Simulation summary

crystal  space group  system  functional  result
monoclinic CaGeO5Ti  C2/c, No. 15  conduction electrons  HSE06+SOC  (S²σ/τ)_max at T = 300 K 7.4 ×10¹⁰ W/(m K² s); (S²σ/τ)_max at T = 600 K 25 ×10¹⁰ W/(m K² s); (S²σ/τ)_max at T = 900 K 42 ×10¹⁰ W/(m K² s)
tetragonal CoGa4Ge4Ni3  I-42m, No. 121  -2.4% strain applied along the [110] axis  DFT (r2SCAN)  mean lateral strain ε_lat 0.619 %